Computed values

LiCaPt2Si2 [P-3m1, no. 164] was studied in DFT-r2SCAN, where its Fermi-level density of states equals 0.35 per eV per atom.

Within DFT-r2SCAN, La2Ir4InGa3 [P-4m2, no. 115] is found to have a Fermi-level density of states of 0.39 per eV per atom.

Mg2Rh12P7 [P-6, no. 174] was studied in DFT-r2SCAN, where its Fermi-level density of states equals 0.39 per eV per atom.

Within DFT-r2SCAN, Sr2ZrPd3Sb4 [P-4m2, no. 115] is found to have a Fermi-level density of states of 0.41 per eV per atom.

Within DFT-r2SCAN, SrAu2Si [Cmcm, no. 63] is found to have a Fermi-level density of states of 0.32 per eV per atom.

Ca2InGa3Al4 [P-4m2, no. 115] was studied in DFT-r2SCAN, where its Fermi-level density of states equals 0.25 per eV per atom.

Within DFT-r2SCAN, Ag5Bi2O6 [P-31m, no. 162] is found to have a Fermi-level density of states of 0.32 per eV per atom.

Within DFT-r2SCAN, WRhPt [Imm2, no. 44] is found to have a Fermi-level density of states of 0.53 per eV per atom.